Crystal & Symmetry & Theory & Result \\
\hline
monoclinic In$_{8}$Mg$_{2}$Ca & C2/m & r²SCAN & cell volume V (Z = 2) 548.9 Å³ \\
orthorhombic Ni$_{3}$Ru$_{3}$CuMo & Pmm2 & r2SCAN+rVV10 & unit cell volume 99.57 Å³; number of formula units Z 1 \\
tetragonal PtW & P4/nmm & DFT-LDA & unit cell volume 59.91 Å³; number of formula units Z 2 \\
rhombohedral TaNbLi$_{2}$O$_{6}$ & R$\bar{3}$ & GGA-PBE & unit-cell volume (hexagonal axes, 30 atoms) 325.7 Å³ \\
tetragonal Hg$_{2}$SiSe$_{4}$ & I$\bar{4}$ & r2SCAN+rVV10 & conventional cell volume 361.5 Å³; number of atoms in the cell 14 \\
rhombohedral Al$_{3}$In$_{4}$As$_{6}$Sb & R3m & r²SCAN & conventional cell volume (hexagonal axes) 1130 Å³; number of atoms in the cell 42 \\
WRe & Pm-3m & DFT-LDA & cell volume V 30.06 Å³; number of atoms in the cell 2 \\
trigonal Mg$_{5}$SrP$_{4}$ & P$\bar{3}$m1 & r²SCAN & volume of the unit cell 212.2 Å³; number of atoms in the cell 10; volume per atom 21.22 Å³ \\
Na2WF6 & Immm & SevenNet-l3i5 (machine-learned potential) & volume of the conventional unit cell 233.4 Å³; number of atoms in the cell 18 \\
zincblende FeN & F$\bar{4}$3m & r²SCAN & unit-cell volume 74.51 Å³; number of atoms in the cell 8; volume per atom 9.314 Å³ \\
monoclinic AuZnLiBr$_{4}$ & Pc & r2SCAN+rVV10 & unit cell volume 398.0 Å³; number of formula units Z 2; volume per atom 28.43 Å³ \\
rhombohedral AlInCaO$_{4}$ & R3m & MACE-MPA-0 (machine-learned potential) & unit-cell volume (hexagonal axes, Z = 3) 273.3 Å³; volume per atom 13.01 Å³ \\
RbAlSe2 & I-4m2 & r2SCAN+rVV10 & unit cell volume 215.9 Å³; number of atoms in the cell 8; volume per atom 26.99 Å³ \\
tetragonal PtS & - & PET-MAD-S 1.6 (machine-learned potential) & cell volume 74.53 Å³; number of formula units Z 2 \\
tetragonal GaKS$_{2}$ & I4/mcm & r2SCAN-L & volume of the conventional unit cell (16 atoms) 368.2 Å³; volume per atom 23.01 Å³ \\
orthorhombic AlGaAs$_{2}$ & Ima2 & GFN1-xTB (tight binding) & unit cell volume (32 atoms) 729.8 Å³ \\